Simulation summary

At the r2SCAN+U level, CoGeRuO<sub>6</sub> [P-31c, No. 163] shows a vibrational entropy at 50 K of 6.3 J/(mol K), a vibrational entropy at 100 K of 29.7 J/(mol K), a vibrational entropy at 200 K of 91.8 J/(mol K), a vibrational entropy at 298 K of 150.3 J/(mol K), a vibrational entropy at 600 K of 282.6 J/(mol K) and a vibrational entropy at 1000 K of 391.5 J/(mol K).

According to r²SCAN, MgZn3Se4 [I-42m] has a vibrational entropy at 50 K of 36.0 J/(mol K), a vibrational entropy at 100 K of 101.6 J/(mol K), a vibrational entropy at 200 K of 208.8 J/(mol K), a vibrational entropy at 298 K of 281.6 J/(mol K), a vibrational entropy at 600 K of 416.0 J/(mol K) and a vibrational entropy at 1000 K of 517.6 J/(mol K).

According to r²SCAN, LiSr<sub>3</sub>NbO<sub>6</sub> [R-3c, No. 167] has a vibrational entropy at 50 K of 21 J/(mol K), a vibrational entropy at 100 K of 78 J/(mol K), a vibrational entropy at 200 K of 187 J/(mol K), a vibrational entropy at 298 K of 272 J/(mol K), a vibrational entropy at 600 K of 444 J/(mol K) and a vibrational entropy at 1000 K of 580 J/(mol K).

According to r²SCAN, Mg<sub>4</sub>AgZn [I422, No. 97] has a vibrational entropy at 50 K of 20.4 J/(mol K), a vibrational entropy at 100 K of 68.4 J/(mol K), a vibrational entropy at 200 K of 148.8 J/(mol K), a vibrational entropy at 298 K of 204.0 J/(mol K), a vibrational entropy at 600 K of 305.4 J/(mol K) and a vibrational entropy at 1000 K of 381.0 J/(mol K).

According to r²SCAN, Mn2WSe4 [P1] has a vibrational entropy at 50 K of 27.3 J/(mol K), a vibrational entropy at 100 K of 84.7 J/(mol K), a vibrational entropy at 200 K of 179.2 J/(mol K), a vibrational entropy at 298 K of 242.9 J/(mol K), a vibrational entropy at 600 K of 361.2 J/(mol K) and a vibrational entropy at 1000 K of 449.4 J/(mol K).

According to r²SCAN, RbSr<sub>4</sub>(BO<sub>3</sub>)<sub>3</sub> [Ama2, No. 40] has a vibrational entropy at 50 K of 29 J/(mol K), a vibrational entropy at 100 K of 105 J/(mol K), a vibrational entropy at 200 K of 248 J/(mol K), a vibrational entropy at 298 K of 359 J/(mol K), a vibrational entropy at 600 K of 597 J/(mol K) and a vibrational entropy at 1000 K of 796 J/(mol K).

At the r²SCAN level, Ba<sub>3</sub>SrRu<sub>2</sub>O<sub>9</sub> [P-3m1, No. 164] shows a vibrational entropy at 50 K of 39 J/(mol K), a vibrational entropy at 100 K of 122 J/(mol K), a vibrational entropy at 200 K of 268 J/(mol K), a vibrational entropy at 298 K of 382 J/(mol K), a vibrational entropy at 600 K of 616 J/(mol K) and a vibrational entropy at 1000 K of 801 J/(mol K).

According to r2SCAN+rVV10, BaSn2S5 [Pccn] has a vibrational entropy at 50 K of 34.4 J/(mol K), a vibrational entropy at 100 K of 94.4 J/(mol K), a vibrational entropy at 200 K of 192.8 J/(mol K), a vibrational entropy at 298 K of 263.2 J/(mol K), a vibrational entropy at 600 K of 396.8 J/(mol K) and a vibrational entropy at 1000 K of 496.8 J/(mol K).